DFT results

monoclinic KMnF₄ [P2₁/c, monoclinic] by r²SCAN+U => cv at 298 K 0.753 J g⁻¹ K⁻¹
Ca2Cr2O7 [C2/m] by r²SCAN+U => cv at 298 K 0.708 J g⁻¹ K⁻¹
LiH2PO4 [Pna21] by r²SCAN => cv at 298 K 1.01 J g⁻¹ K⁻¹
orthorhombic Tl₃PS₄ [Pnma, orthorhombic] by r²SCAN+rVV10 => cv at 298 K 0.235 J g⁻¹ K⁻¹
monoclinic Y₄N₂S₃ [C2/m, monoclinic] by r²SCAN => cv at 298 K 0.403 J g⁻¹ K⁻¹
tetragonal MgFeRhO₄ [P4₁22, tetragonal] by r²SCAN+U => cv at 298 K 0.524 J g⁻¹ K⁻¹
orthorhombic ScSbTe₃ [Pnma, orthorhombic] by r²SCAN+rVV10 => cv at 298 K 0.220 J g⁻¹ K⁻¹
YMoN3 [Pmc21] by r²SCAN => cv at 298 K 0.405 J g⁻¹ K⁻¹
monoclinic RhAs₂ [P2₁/c, monoclinic] by r²SCAN => cv at 298 K 0.272 J g⁻¹ K⁻¹
orthorhombic MnTiO₃ [Cmcm, orthorhombic] by r²SCAN+U => cv at 298 K 0.630 J g⁻¹ K⁻¹
monoclinic Ni(VO)₂(PO₄)₂ [P2₁/c, monoclinic] by r²SCAN+U => cv at 298 K 0.644 J g⁻¹ K⁻¹
trigonal NiZrTeO₆ [P3̄1c, trigonal] by r²SCAN+U => cv at 298 K 0.446 J g⁻¹ K⁻¹
tetragonal BaNbO₂N [P4mm, tetragonal] by r²SCAN => cv at 298 K 0.361 J g⁻¹ K⁻¹
orthorhombic Sc₂TiO₅ [Cmc2₁, orthorhombic] by r²SCAN => cv at 298 K 0.680 J g⁻¹ K⁻¹
ZnAlON [Pca21] by r²SCAN => cv at 298 K 0.569 J g⁻¹ K⁻¹
NaBC6H3F5 [P21] by r²SCAN+rVV10 => cv at 298 K 1.01 J g⁻¹ K⁻¹
rhombohedral Sc₃AlO₆ [R3̄, rhombohedral] by r²SCAN => cv at 298 K 0.700 J g⁻¹ K⁻¹
tetragonal YBiOS₂ [P4/nmm, tetragonal] by r²SCAN+rVV10 => cv at 298 K 0.295 J g⁻¹ K⁻¹
orthorhombic PbYCuS₃ [Pnma, orthorhombic] by r²SCAN => cv at 298 K 0.308 J g⁻¹ K⁻¹
tetragonal Sr₄BiNTe [I4mm, tetragonal] by r²SCAN+rVV10 => cv at 298 K 0.237 J g⁻¹ K⁻¹
triclinic Sr₂P₂TeO₉ [P1̄, triclinic] by r²SCAN => cv at 298 K 0.479 J g⁻¹ K⁻¹
Li3LaTe3 [R-3] by r²SCAN+rVV10 => cv at 298 K 0.299 J g⁻¹ K⁻¹
monoclinic ScMo₂O₇F [P2/c, monoclinic] by r²SCAN => cv at 298 K 0.549 J g⁻¹ K⁻¹
orthorhombic La₄Ga₆O₁₅ [Ima2, orthorhombic] by r²SCAN => cv at 298 K 0.401 J g⁻¹ K⁻¹
LuV2O6 [P-1] by r²SCAN+U => cv at 298 K 0.443 J g⁻¹ K⁻¹
tetragonal MgBeS₂ [I4̄2d, tetragonal] by r²SCAN => cv at 298 K 0.829 J g⁻¹ K⁻¹
cubic CuSc₅Te₈ [F4̄3m, cubic] by r²SCAN+rVV10 => cv at 298 K 0.256 J g⁻¹ K⁻¹
orthorhombic P₂S₃ [Pmn2₁, orthorhombic] by r²SCAN+rVV10 => cv at 298 K 0.668 J g⁻¹ K⁻¹
rhombohedral YBiSe₃ [R3m, rhombohedral] by r²SCAN+rVV10 => cv at 298 K 0.225 J g⁻¹ K⁻¹
hexagonal LiZnSb by r²SCAN => cv at 298 K 0.366 J g⁻¹ K⁻¹
cubic Hg₃Te₂Br₂ [I2₁3, cubic] by r²SCAN+rVV10 => cv at 298 K 0.169 J g⁻¹ K⁻¹
tetragonal Na₅Y₄Si₄O₁₆F [I4̄, tetragonal] by r²SCAN => cv at 298 K 0.643 J g⁻¹ K⁻¹